First-principles data

[PBEsol] α-magnesium metal: cell volume V (2 atoms) = 44.95 Å³
[HSE06] LiCuB2Se4 in I-4: unit cell volume = 275.4 Å³, number of atoms in the cell = 16, volume per atom = 17.21 Å³
[r²SCAN] Pt4Au3 in R3: unit cell volume (hexagonal axes, 21 atoms) = 341.0 Å³, volume per atom = 16.24 Å³
[r²SCAN] Hg3S2I2 in R-3m: unit cell volume (hexagonal axes) = 716.1 Å³, number of formula units Z = 3
[r2SCAN+U] BaCr2Nb2O11 in C2: unit-cell volume (Z = 2) = 493.8 Å³
[r²SCAN] Cd4ZnSeTe4 in R3m: unit cell volume (hexagonal axes) = 977.6 Å³, number of formula units Z = 3
[PBE] ScAlO3 in C2/m: unit cell volume = 213.4 Å³, number of formula units Z = 4
[GFN1-xTB (tight binding)] SnGe2Si5 in P3m1: unit-cell volume = 188.3 Å³, number of formula units Z = 1, volume per atom = 23.53 Å³
[r²SCAN] Mn3GeN in Pm-3m: cell volume V = 64.10 Å³, number of atoms in the cell = 5
[r²SCAN] Ca2Ga7Ge in P-4m2: unit cell volume = 201.8 Å³, number of atoms in the cell = 10, volume per atom = 20.18 Å³
[r²SCAN] Cu2BeGeSe4 in I-42m: cell volume V (Z = 2) = 324.8 Å³, volume per atom = 20.30 Å³
[PBEsol] Na2MnCl4 in Pbam: conventional cell volume = 308.0 Å³, number of formula units Z = 2